Calculated properties

## monoclinic Sc6C3S2 [#12]
r²SCAN results
field gradient Vzz (S): 0.04 ×10²¹ V/m²